Simulation summary

tetragonal CrMoO$_6$ [P4mm, tetragonal]; r2SCAN (remark: doubtful: it relaxed to a cell whose proportions differ from the given one's by over 8%); cell volume V (8 atoms): 109.2 Å³
Ti2PtAl3 [P3m1]; PBEsol; cell volume V (6 atoms): 95.79 Å³
orthorhombic ordered W$_{0.5}$Mo$_{0.5}$ [Cmme, orthorhombic]; PBEsol; cell volume V (8 atoms): 124.2 Å³
trigonal B$_2$Al$_4$N$_3$As$_3$ [P3m1, trigonal]; HSE06; cell volume V (12 atoms): 161.1 Å³
rhombohedral ReAu$_2$Cl$_6$ [R$\bar{3}$, rhombohedral]; rVV10 (remark: not the ground state); cell volume V (hexagonal axes): 637.3 Å³; number of atoms in the cell: 27
orthorhombic Co$_7$Ge [Cmmm, orthorhombic]; r2SCAN; cell volume V (Z = 2): 178.9 Å³
monoclinic SnZn$_2$CdO$_4$ [Pm, monoclinic]; PBE; cell volume V: 116.8 Å³; number of atoms in the cell: 8
monoclinic BaSr$_3$Cd$_2$Sb$_4$ [Cm, monoclinic]; r2SCAN; cell volume V: 709.2 Å³; number of formula units Z: 2
AcAg2F6 [C2/m]; r2SCAN; cell volume V: 281.9 Å³; number of formula units Z: 2
cubic Cs$_2$SiF$_6$ [Fm$\bar{3}$m, cubic]; r2SCAN; cell volume V: 701.6 Å³; number of formula units Z: 4
RbTlCu2H4 [F-43m]; LDA; cell volume V (32 atoms): 420.6 Å³
FeCoSi [Pnma]; PBEsol; cell volume V (12 atoms): 125.5 Å³
rhombohedral TaNbCN [R3m, rhombohedral]; r2SCAN; cell volume V (hexagonal axes): 132.5 Å³; number of atoms in the cell: 12
Pt5Au [P4/mmm]; optB88-vdW; cell volume V: 96.65 Å³; number of atoms in the cell: 6
Cr3Co [Cmcm]; PBEsol (remark: doubtful); cell volume V: 177.8 Å³; number of formula units Z: 4
tetragonal WGe$_2$ [I4/mmm, tetragonal]; r2SCAN+SOC; cell volume V (Z = 2): 90.40 Å³